Calculated properties

At the DFT-HSE06 level, BaAuBi [I41md] shows a calculated fundamental gap including spin–orbit effects of 0.00 eV.
At the r2SCAN with HSE06 band edges level, the Zr₃Hf/Al₂O₃ interface (remark: a learned potential made the glass; doubtful) shows a ΦBp of 4.641 eV.